## Zn<sub>2</sub>Mg<sub>3</sub>Sc<sub>3</sub> (R3m, #160)
DFT-r2SCAN results
R at λ = 450 nm: 54 %
R at λ = 550 nm: 54 %
R at λ = 633 nm: 55 %
R at λ = 650 nm: 55 %

## Ga<sub>3</sub>PdSr<sub>2</sub> (Pmm2, #25)
DFT-r2SCAN results
R at λ = 450 nm: 46 %
R at λ = 550 nm: 62 %
R at λ = 633 nm: 61 %
R at λ = 650 nm: 60 %

## Al<sub>6</sub>PtLa<sub>2</sub> (P-3m1, #164)
DFT-r2SCAN results
R at λ = 450 nm: 54 %
R at λ = 550 nm: 58 %
R at λ = 633 nm: 59 %
R at λ = 650 nm: 60 %

## La$_{2}$Mg$_{4}$CuAu (Amm2, no. 38)
DFT-r2SCAN results
R at λ = 450 nm: 66 %
R at λ = 550 nm: 67 %
R at λ = 633 nm: 67 %
R at λ = 650 nm: 67 %

## tricopper germanide (Cu<sub>3</sub>Ge) (Imm2, #44)
DFT-r2SCAN results
R at λ = 450 nm: 64 %
R at λ = 550 nm: 70 %
R at λ = 633 nm: 69 %
R at λ = 650 nm: 69 %

## Au<sub>3</sub>PdLa<sub>2</sub>Ge<sub>4</sub> (P-4m2, #115)
DFT-r2SCAN results
R at λ = 450 nm: 50 %
R at λ = 550 nm: 53 %
R at λ = 633 nm: 53 %
R at λ = 650 nm: 53 %

## CuAu (Imma)
DFT-r2SCAN results
R at λ = 450 nm: 52 %
R at λ = 550 nm: 63 %
R at λ = 633 nm: 70 %
R at λ = 650 nm: 73 %

## Ga<sub>2</sub>Pu (P6/mmm, #191)
DFT-r2SCAN results
R at λ = 450 nm: 52 %
R at λ = 550 nm: 50 %
R at λ = 633 nm: 51 %
R at λ = 650 nm: 51 %

## Ag<sub>2</sub>TiMg (Fm-3m, #225)
DFT-r2SCAN results
R at λ = 450 nm: 44 %
R at λ = 550 nm: 53 %
R at λ = 633 nm: 55 %
R at λ = 650 nm: 55 %

## AlNi<sub>4</sub>Fe<sub>3</sub> (I4/mmm, #139)
DFT-r2SCAN results
R at λ = 450 nm: 61 %
R at λ = 550 nm: 60 %
R at λ = 633 nm: 58 %
R at λ = 650 nm: 57 %

## Zn<sub>5</sub>Ag<sub>4</sub>Cu (P4/mmm, #123)
DFT-r2SCAN results
R at λ = 450 nm: 58 %
R at λ = 550 nm: 64 %
R at λ = 633 nm: 78 %
R at λ = 650 nm: 83 %

## ZrTiSi2 (Pmn21)
DFT-r2SCAN results
R at λ = 450 nm: 44 %
R at λ = 550 nm: 49 %
R at λ = 633 nm: 50 %
R at λ = 650 nm: 51 %

## SnGaMg<sub>6</sub> (P4/mmm, #123)
DFT-r2SCAN results
R at λ = 450 nm: 76 %
R at λ = 550 nm: 78 %
R at λ = 633 nm: 77 %
R at λ = 650 nm: 75 %

## PtPd<sub>2</sub>ZnO<sub>6</sub> (Cmmm, #65)
DFT-r2SCAN results
R at λ = 450 nm: 43 %
R at λ = 550 nm: 45 %
R at λ = 633 nm: 45 %
R at λ = 650 nm: 45 %

## Al<sub>9</sub>Ir<sub>2</sub>Ba (P6/mmm, #191)
DFT-r2SCAN results
R at λ = 450 nm: 58 %
R at λ = 550 nm: 60 %
R at λ = 633 nm: 55 %
R at λ = 650 nm: 54 %

## AuCu<sub>5</sub>Ge (Cmmm, #65)
DFT-r2SCAN results
R at λ = 450 nm: 52 %
R at λ = 550 nm: 65 %
R at λ = 633 nm: 70 %
R at λ = 650 nm: 71 %

## Y2RuRh3Si4 (P-4m2)
DFT-r2SCAN results
R at λ = 450 nm: 42 %
R at λ = 550 nm: 51 %
R at λ = 633 nm: 53 %
R at λ = 650 nm: 53 %

## SrLa5P6 (C2/m)
r2SCAN+rVV10 results
R at λ = 450 nm: 26 %
R at λ = 550 nm: 27 %
R at λ = 633 nm: 28 %
R at λ = 650 nm: 28 %

## AuCa<sub>3</sub> (Cmcm, #63)
DFT-r2SCAN results
R at λ = 450 nm: 64 %
R at λ = 550 nm: 71 %
R at λ = 633 nm: 70 %
R at λ = 650 nm: 69 %

## Sn<sub>2</sub>Sr<sub>6</sub>NS (Fm-3m, #225)
r2SCAN+rVV10 results
R at λ = 450 nm: 31 %
R at λ = 550 nm: 34 %
R at λ = 633 nm: 30 %
R at λ = 650 nm: 29 %

## GaAu<sub>6</sub>Hf<sub>2</sub> (C2/m, #12)
DFT-r2SCAN results
R at λ = 450 nm: 50 %
R at λ = 550 nm: 51 %
R at λ = 633 nm: 55 %
R at λ = 650 nm: 55 %

## Y4GePSe2 (P2/m)
DFT-r2SCAN results
R at λ = 450 nm: 29 %
R at λ = 550 nm: 30 %
R at λ = 633 nm: 32 %
R at λ = 650 nm: 32 %

## Ni<sub>2</sub>LaSbAs (P4/nmm, #129)
DFT-r2SCAN results
R at λ = 450 nm: 43 %
R at λ = 550 nm: 47 %
R at λ = 633 nm: 47 %
R at λ = 650 nm: 47 %

## NpKB<sub>12</sub> (Fm-3m, #225)
DFT-r2SCAN results
R at λ = 450 nm: 33 %
R at λ = 550 nm: 32 %
R at λ = 633 nm: 28 %
R at λ = 650 nm: 28 %

## anti-ReO3-type trisodium nitride
r2SCAN+rVV10 results
R at λ = 450 nm: 39 %
R at λ = 550 nm: 17 %
R at λ = 633 nm: 19 %
R at λ = 650 nm: 20 %

## MnCr<sub>2</sub>V<sub>3</sub> (P4/mmm, #123)
DFT-r2SCAN results
R at λ = 450 nm: 57 %
R at λ = 550 nm: 52 %
R at λ = 633 nm: 51 %
R at λ = 650 nm: 50 %

## InZr4S8 (R-3m)
r2SCAN+rVV10 results
R at λ = 450 nm: 40 %
R at λ = 550 nm: 29 %
R at λ = 633 nm: 25 %
R at λ = 650 nm: 25 %

## In<sub>2</sub>Rh<sub>3</sub>Zr<sub>2</sub> (R-3m, #166)
DFT-r2SCAN results
R at λ = 450 nm: 41 %
R at λ = 550 nm: 49 %
R at λ = 633 nm: 50 %
R at λ = 650 nm: 51 %

## PdRhW (Cmcm, #63)
DFT-r2SCAN results
R at λ = 450 nm: 58 %
R at λ = 550 nm: 60 %
R at λ = 633 nm: 59 %
R at λ = 650 nm: 59 %

## AlInAu<sub>2</sub>Se<sub>4</sub> (I-4, #82)
r2SCAN+rVV10 results
R at λ = 450 nm: 26 %
R at λ = 550 nm: 31 %
R at λ = 633 nm: 35 %
R at λ = 650 nm: 34 %

## rhodium monogermanide (RhGe) (P2<sub>1</sub>/c, #14)
DFT-r2SCAN results
R at λ = 450 nm: 49 %
R at λ = 550 nm: 49 %
R at λ = 633 nm: 50 %
R at λ = 650 nm: 51 %

## Pt<sub>5</sub>RhHf<sub>2</sub> (Pbam, #55)
DFT-r2SCAN results
R at λ = 450 nm: 56 %
R at λ = 550 nm: 49 %
R at λ = 633 nm: 56 %
R at λ = 650 nm: 57 %